First-principles data

orthorhombic Ca4AlGe3 (space group Pmm2, No. 25) | r2SCAN | field gradient Vzz (Al): -0.90 ×10²¹ V/m² | field gradient's asymmetry (Al): 0.47 | quadrupole coupling size (Al): 3.20 MHz | highest NQR line (Al): 0.923 MHz
tetragonal manganese thiogallate (MnGa2S4) (space group I-4, No. 82) | r²SCAN and HSE06 | electronic permittivity: 5.12 | ionic permittivity: 2.96 | refractive index: 2.26 | birefringence: 0.013 | reflectance below the gap: 0.150 | electronic polarisability: 21.1 Å³ per formula unit
RbLu2CuSeS3 (space group Cmcm) | r2SCAN | computed band gap: 1.14 eV
monoclinic Sc6Sb5Te (space group C2/m, No. 12) | HSE06 | computed band gap: 0.00 eV
hexagonal cadmium(II) oxide (CdO) (space group P6_3/m, No. 176) | r2SCAN | mean Bader basin volume (Cd): 20.0 Å³ | mean Bader basin volume (O): 16.6 Å³
rhombohedral MgSc2HfO6 (space group R3, No. 146) | SevenNet-0 (machine-learned potential) | elastic constant C44: 73.53 GPa | highest zone-centre vibration of the computed cell: 638.9 cm⁻¹ | Poisson's ratio (Hill average): 0.300 | longitudinal speed of sound in a polycrystal: 6.808 km/s | transverse speed of sound in a polycrystal: 3.636 km/s | elastic Debye temperature: 530.8 K
hexagonal Y2Pd7Al12 (space group P-6, No. 174) | r2SCAN | states at the Fermi level: 0.20 per eV per atom
VW2Si6 (space group C222) | r2SCAN | mean Bader basin volume (V): 9.6 Å³ | mean Bader basin volume (W): 15.1 Å³ | mean Bader basin volume (Si): 13.0 Å³